We ran HSE06 + spin-orbit coupling on the InAsP (P fraction 0.6875)/InGaAs (In fraction 0.375) interface, (001) orientation, at the in-plane lattice constant of InP and found that its electron barrier from the first layer into the second is -0.148 eV, its hole barrier from the first layer into the second is -0.271 eV, its calculated first layer's gap is 1.020 eV and its calculated second layer's gap is 0.602 eV.

We ran HSE06 + spin-orbit coupling on the InGaP (In fraction 0.125)/Al0.4375Ga0.5625As0.625P0.375 interface, (001) orientation, at the in-plane lattice constant of GaP and found that its electron barrier from the first layer into the second is -0.182 eV, its hole barrier from the first layer into the second is -0.167 eV, its calculated first layer's gap is 2.11 eV and its calculated second layer's gap is 1.76 eV.

We ran HSE06 + spin-orbit coupling on the Si0.78125Ge0.1875Sn0.03125/Si interface, (001) orientation, at the in-plane lattice constant of Si and found that its electron barrier from the first layer into the second is -0.044 eV, its hole barrier from the first layer into the second is 0.324 eV, its calculated first layer's gap is 0.843 eV and its calculated second layer's gap is 1.123 eV.

When the Ge/GeSn (Sn fraction 0.125) interface, (001) orientation, at the in-plane lattice constant of Ge0.90625Sn0.09375 is calculated with HSE06 + spin-orbit coupling, the electron barrier from the first layer into the second is -0.146 eV, the hole barrier from the first layer into the second is -0.0787 eV, the calculated first layer's gap is 0.506 eV and the calculated second layer's gap is 0.282 eV.

We ran HSE06 + spin-orbit coupling on the In0.6875Ga0.3125As0.875Sb0.125/In0.0625Al0.25Ga0.6875Sb interface, (001) orientation, at the in-plane lattice constant of InAs and found that its electron barrier from the first layer into the second is 1.050 eV and its calculated second layer's gap is 0.860 eV.

We ran HSE06 + spin-orbit coupling on the InGaAs (In fraction 0.9375)/In0.75Al0.25As0.75Sb0.25 interface, (001) orientation, at the in-plane lattice constant of In0.875Al0.125As and found that its electron barrier from the first layer into the second is 0.384 eV, its hole barrier from the first layer into the second is -0.141 eV, its calculated first layer's gap is 0.322 eV and its calculated second layer's gap is 0.565 eV.

When the Si/SiGe (Ge fraction 0.21875) interface, (110) orientation, at the in-plane lattice constant of Si is calculated with HSE06 + spin-orbit coupling, the electron barrier from the first layer into the second is 0.056 eV, the hole barrier from the first layer into the second is -0.240 eV, the calculated first layer's gap is 1.123 eV and the calculated second layer's gap is 0.938 eV.

When the ZnCdSe (Zn fraction 0.1875)/Cd0.5Mg0.5S0.625Se0.375 interface, (001) orientation, at the in-plane lattice constant of Zn0.125Cd0.875Se is calculated with HSE06 + spin-orbit coupling, the electron barrier from the first layer into the second is 0.566 eV, the hole barrier from the first layer into the second is 0.536 eV, the calculated first layer's gap is 1.48 eV and the calculated second layer's gap is 2.58 eV.

We ran HSE06 + spin-orbit coupling on the In0.25Al0.0625Ga0.6875Sb/GaAsSb (Sb fraction 0.8125) interface, (001) orientation, at the in-plane lattice constant of GaSb and found that its electron barrier from the first layer into the second is -0.205 eV, its hole barrier from the first layer into the second is 0.092 eV, its calculated first layer's gap is 0.484 eV and its calculated second layer's gap is 0.371 eV.

When the CdMgSe (Cd fraction 0.25)/InP interface, (110) orientation, at the in-plane lattice constant of InP is calculated with HSE06 + spin-orbit coupling (remark: this method failed a lab check: barrier for electrons), the electron barrier from the first layer into the second is -0.425 eV.

When SrZrO3/Ba0.5Pb0.5TiO3 on YInO3(001) is calculated with a dielectric-dependent hybrid + spin-orbit coupling (remark: this method failed a lab check: barrier for electrons), the electron barrier from the first layer into the second is -1.925 eV.

We ran HSE06 + spin-orbit coupling on the ZnMgSe (Zn fraction 0.4375)/Cd0.75Mg0.25S0.6875Se0.3125 interface, (001) orientation, at the in-plane lattice constant of InP and found that its electron barrier from the first layer into the second is -0.670 eV, its hole barrier from the first layer into the second is 0.0942 eV, its calculated first layer's gap is 2.84 eV and its calculated second layer's gap is 2.27 eV.